Calculated properties

At the HSE06 + SOC level, electron transport in Hg3Se2S [Cc, #9] shows a Seebeck coefficient at 300 K (doping 1e+18 per cm³) of -78 μV/K and a Seebeck coefficient at 300 K (doping 1e+19 per cm³) of -36 μV/K.
According to HSE06, Cs3Pu4Br12 [Immm] has a theoretical gap of one spin of 5.81 eV.
At the r2SCAN+U+rVV10 level, CsRbFe2Cl8 [C2/m] shows a largest spin moment within a sphere of 3.90 μB.
According to r2SCAN, Pd2AgSi4 [R-3m, #166] has a width of hyperbolic range of 0.00 eV and a mean interband ε2 from 800 to 2500 nm of 24.
According to rVV10, C4H5N3O2 [P1, #1] has an electron effective mass of 2.45 m_e.
According to r2SCAN+rVV10, CsTlPdCl4 [Pmmm, #47] has a field gradient Vzz (Cl) of 17.0 ×10²¹ V/m², a field gradient's asymmetry (Cl) of 0.15, a quadrupole coupling size (Cl) of 33.7 MHz and a highest NQR line (Cl) of 16.9 MHz.
According to r2SCAN, the (100) surface of Sc6Pd5Ge [Immm] (ending in Sc6Pd5Ge over Sc6Pd5Ge) has a work function of 3.69 eV.
At the r2SCAN level, cesium hexafluoroaurate (CsAuF6) [R-3, #148] shows a static dielectric constant of 4.4.
According to r2SCAN, α-molybdenum monoboride (remark: metallic, and in good metals electrons carry most of the heat) has an electronic thermal conductivity by Wiedemann Franz at 300 K of 55 W/(m K), a bulk over shear modulus of 1.50, a longitudinal sound speed of 8.45 km/s, a transverse sound speed of 5.02 km/s, a mean sound speed of 5.56 km/s, a Debye temperature of 761 K and a minimum lattice thermal conductivity of 2.2 W/(m K). When MoB (phase not stated) is measured, the Debye temperature is 553 K (calorimetric, low-temperature specific heat).
According to r2SCAN, RbNaMgP2O7 [Cmc2_1, #36] (remark: has imaginary modes) has an electronic permittivity of 2.18, a refractive index of 1.48, a birefringence of 0.018, a reflectance below the gap of 0.037, an electronic polarisability of 12.5 Å³ per formula unit and a highest polar longitudinal frequency of 1246 cm-1.
According to r2SCAN, double perovskite LiPr2RuO6 has a distance to the next valence band of its spin of 0.07 eV.
According to r2SCAN+rVV10, Rb2KCd7TlIn3Sb13 [Cm, #8] has a magnetic moment of 0.00 μB/atom.
At the r2SCAN level, BiZrSbO6 [P-31c, #163] shows a strongest infrared line of 373 cm-1, a strongest infrared line's intensity of 2768 km/mol, a total infrared intensity of 10615 km/mol and a highest polar longitudinal frequency of 682 cm-1.
At the r2SCAN level, Ba3Pd4Ge4 [Immm, #71] shows a permittivity at 633 nm (ε1) of -5.1 and a permittivity at 633 nm (ε2) of 9.3.
At the HSE06 + SOC level, electrons in Sc2O2S [P63/mmc] shows a Seebeck coefficient at 900 K (doping 1e+18 per cm³) of -661 μV/K, a Seebeck coefficient at 900 K (doping 1e+19 per cm³) of -463 μV/K, a Seebeck coefficient at 900 K (doping 1e+20 per cm³) of -269 μV/K and a Seebeck coefficient at 900 K (doping 1e+21 per cm³) of -102 μV/K.
At the r2SCAN level, Pd2Ag2Zn [I4/mmm, #139] shows a field gradient Vzz (Zn) of -0.83 ×10²¹ V/m², a field gradient's asymmetry (Zn) of 0.00, a quadrupole coupling size (Zn) of 2.46 MHz and a highest NQR line (Zn) of 0.738 MHz.
At the LDA level, BSi2As [I-42d, #122] (remark: doubtful: the gap is so narrow that the bands may be crossed or inverted) shows a theoretical smallest direct gap of 0.034 eV.
At the r2SCAN level, HfZrPtCu [Amm2, #38] shows a plasma frequency of 3.25 eV, a rms Fermi velocity of 3.21 ×10⁵ m/s, a resistivity times mean free path of 16.4 ×10⁻¹⁶ Ω m², a lowest plasma frequency of 2.63 eV, a highest plasma frequency of 4.09 eV and a resistivity times mean free path along best axis of 11.1 ×10⁻¹⁶ Ω m².
At the r2SCAN level, BaPd2SnS4 [C2, #5] shows a distance to the next valence band of 0.40 eV.
According to PBEsol, Pd2Bi [Cmc2_1, #36] has a density of states within about 0.4 eV of the Fermi level of 0.361 states/eV per atom.
According to r2SCAN, Pd2PtAu2 [R-3m, #166] has an elastic constant (C11) of 262 GPa, an elastic constant (C12) of 149 GPa, an elastic constant (C13) of 144 GPa, an elastic constant (C33) of 251 GPa, an elastic constant (C44) of 31.8 GPa and an elastic constant (C14) of -13.0 GPa.
At the r2SCAN level, V3C2 [Cmcm] shows a volume of 9.7 Å³/atom.
At the r2SCAN+rVV10 level, La6GeP2S3 [C2/m] shows a states at the Fermi level per eV per atom of its element (La 5d) of 0.46, a states at the Fermi level per eV per atom of its element (La 4f) of 0.071, a states at the Fermi level per eV per atom of its element (Ge 4s) of 0.001, a states at the Fermi level per eV per atom of its element (Ge 4p) of 0.18, a states at the Fermi level per eV per atom of its element (P 3p) of 0.061 and a states at the Fermi level per eV per atom of its element (S 3p) of 0.049.
At the PBEsol level, Pb3SeSI2 [Cm, #8] (superlattice period 1 + 1) shows a volume of 34.6 Å³/atom.